ScHf3N (Pmn2_1) by r2SCAN meta-GGA => mean Bader effective charge QB of Sc 1.34 e, mean Bader effective charge QB of Hf 0.23 e, mean Bader effective charge QB of N -2.03 e
Rb3(B12H12)I (R-3m) by r2SCAN meta-GGA => density of states effective mass for electrons 0.42 m_0, Nc at 300 K 7e+18 cm^-3, energy difference between the first and second conduction bands 0.66 eV, effective hole mass 2.7 m_0, m*_DOS,h 9.6 m_0, effective valence band density of states (300 K) 7.4e+20 cm^-3
LaYO3 (C2) by r2SCAN meta-GGA => max. polar LO freq. 580 1/cm
CeOs2B2 (Fddd), 189Os Mössbauer spectrum by r2SCAN meta-GGA => δ(Os) relative to the ¹⁸⁹Ir source -0.92 mm/s
NiPd3Cu2 (Cmmm) by r2SCAN meta-GGA => magnetization M 0.26 Bohr magnetons per atom
Cu2GaS3 (Cc) by r2SCAN meta-GGA => density 4.46 g/cm³, E_compound − E_competing phases -4 meV atom⁻¹, cohesive energy Ec 3.83 eV/atom, DOS(EF) 0.50 per eV per atom
Ac3PdO6 (P-1) by r²SCAN shifted to the HSE06 gap => real part of the refractive index at 589 nm with the electric field 32° off the a axis 1.92, real part of the refractive index at 589 nm with the electric field 35° off the b axis 2.08, refractive index n for 589 nm light polarised at 38° to the c axis 3.06
ZrSi2 deposited on AlN (0001) by r²SCAN with HSE06 band edges (remark: this method failed its lab check) => barrier height ΦBn 2.81 eV, barrier height ΦBp 2.80 eV
Mg2SnGeN4 (Pmn21), at 300 K by r2SCAN meta-GGA => phonon frequency at which cumulative κ_lat reaches 50% of the total 70 1/cm, phonon frequency at which cumulative κ_lat reaches 90% of the total 190 1/cm
Ca3Au5Ga6 (Pmmn) by r2SCAN meta-GGA => DOS at the Fermi level (SOC included) 0.35 per eV per atom
Rb2MgMnF6 (Fm-3m), FM state by vdW-DF-cx (remark: doubtful: it includes the strain energy of another functional's geometry) => enthalpy of formation -3.09 eV/atom
NbPOCl8 (Pnma) by r²SCAN+rVV10 => energy spacing of the two uppermost valence bands 0.00 eV